[r2SCAN+rVV10] C₂₄H₃₄N₄NiS₄ (P1̄): cell volume per atom = 10 Å³/atom
[rVV10] ordered TiS₀.₅Se₁.₅ (C2/m): cell volume per atom = 22 Å³/atom
[r2SCAN] La2ZnIn2 (C2/m): cell volume per atom = 28 Å³/atom
[r2SCAN+U] Rb₂NaTiF₆ (Immm): cell volume per atom = 15 Å³/atom